Calculated properties

PBEsol gives In1 Nb1 O8 Ta1 Y1 (space group P2) a unit cell volume (12 atoms) of 147.9 Å³.
r²SCAN predicts that Ca1 O3 (space group Aea2) has a unit cell volume (16 atoms) of 194.2 Å³ and a volume per atom of 12.14 Å³.